Sn3Mg4S7 (Imm2, no. 44), at 2 GPa
functional: GW (G0W0 from r²SCAN)
calculated smallest direct gap: 1.060 eV

MgOBr (C2/m, no. 12)
functional: rSCAN
calculated smallest direct gap: 3.318 eV

corundum-type In2O3 (R-3c, no. 167), -3% [1-100] uniaxial strain
functional: DSH
calculated smallest direct gap: 3.549 eV
measured: unstrained In2O3 (bixbyite, Ia-3): band gap 2.9 eV (direct)

C7H5FO2 (P21, no. 4)
functional: MS-PBEl
calculated smallest direct gap: 2.631 eV

ordered SrS0.25Se0.75 (R-3m, no. 166)
functional: r²SCAN50+SOC
calculated smallest direct gap: 6.057 eV

Na2ThAu2Se4 (C2/m)
functional: HSE06
calculated smallest direct gap: 0.675 eV
hole mass (harmonic mean over directions): 0.314 m_e

ScInTeS5 (P1), on the lattice of InGaTeS5
functional: MS1
calculated smallest direct gap: 1.856 eV

Ag2In4BiSbTe4 (C222)
functional: HSE06
calculated smallest direct gap: 0.208 eV

AlCuSTe (Cc, no. 9), +1% (001) biaxial strain
functional: evGW@r²SCAN
calculated smallest direct gap: 2.250 eV

Al2NP (Pmc21, no. 26), -1.5% [010] uniaxial strain
functional: B3LYP
calculated smallest direct gap: 2.253 eV

Ca2AgBiSe4 (P2/m)
functional: HSE06
calculated smallest direct gap: 1.580 eV

Cu2TeI6 (R-3, no. 148)
functional: mBJ
calculated smallest direct gap: 1.400 eV

Na2CsSbSe4 (I-42m, no. 121), +0.8% [100] uniaxial strain
functional: DD-r²SCANH
calculated smallest direct gap: 3.446 eV

AuCsS (Cmcm, no. 63), (010) facet, 8.4 Å slab
functional: HISS
calculated smallest direct gap: 2.863 eV

WYN3 (C2/m, no. 12), (010) facet, 5.3 Å slab
functional: HSE12s
calculated smallest direct gap: 1.434 eV

ZrSeHI, 2D sheet, double layer, interlayer rotation 180°, Se at the I top site
functional: HSE06+D3
calculated smallest direct gap: 0.973 eV
binding energy of the two layers: 0.188 J/m²

Zn2Mg4S3Se3 (P3m1, no. 156), with the lattice vectors of Cd4Zn2S3Se3
functional: HSE06
calculated smallest direct gap: 2.918 eV

Mg2Zn2SiGeO8 (Cm), at 16 GPa
functional: HSE06@PBE
calculated smallest direct gap: 4.207 eV

NiNa2O3 (C2/m, no. 12)
functional: GW (G0W0 from PBEsol)
calculated smallest direct gap: 1.859 eV

Al2In3AsSb4 (R3m, no. 160), -0.5% (0001) biaxial strain
functional: B1WC
calculated smallest direct gap: 0.365 eV

CaRb2F4 (I4/mmm, no. 139)
functional: r²SCAN+D3(BJ)
calculated smallest direct gap: 6.863 eV

ScGa2B3N6 (P-62m, no. 189)
functional: SOGGA
calculated smallest direct gap: 1.200 eV

Al3InP3Sb (Pmm2, no. 25)
functional: HSE06
calculated smallest direct gap: 1.567 eV
hole mass (harmonic mean over directions): 0.283 m_e

cubic TiBaO3 (Pm-3m, no. 221), +3% [001]/[110] shear strain
functional: r2SCAN
calculated smallest direct gap: 2.152 eV
measured: unstrained TiBaO3 (Pm-3m): band gap 3.41 eV (thermal gap from high-temperature equilibrium conductivity (above 600 C), conductivity minimum vs PO2)

Sr3V2O8 (R-3m), +1.5% uniaxial strain along [1-100], other dimensions held
functional: HSE06
calculated smallest direct gap: 5.407 eV
measured: unstrained Sr3V2O8 (rhombohedral, R-3m): optical gap 3.85 eV (fundamental absorption boundary, optical absorption)

GaSc2F9 (P-3m1, no. 164)
functional: PBEsol
calculated smallest direct gap: 6.558 eV

AgCNS (Pnnm, no. 58)
functional: M06-SX
calculated smallest direct gap: 3.638 eV

AlInAg2S2Se2 (P1, no. 1)
functional: r²SCAN50
calculated smallest direct gap: 4.605 eV

ordered CdS0.6Te0.4 (Imm2, no. 44), +1.5% (010) biaxial strain
functional: HSE06
calculated smallest direct gap: 1.141 eV
mean in-plane stress, positive in tension: 1.176 GPa

Ac2Lu2Te5S (Cm), -0.8% biaxial strain in the (010) plane
functional: r²SCAN+D3(BJ)-ATM+SOC
calculated smallest direct gap: 0.865 eV

AlYCl6 (C2, no. 5)
functional: optB88-vdW
calculated smallest direct gap: 4.304 eV

SrLiNaBr4 (Cm, no. 8), at 3 GPa
functional: DD-RSH-CAM
calculated smallest direct gap: 7.368 eV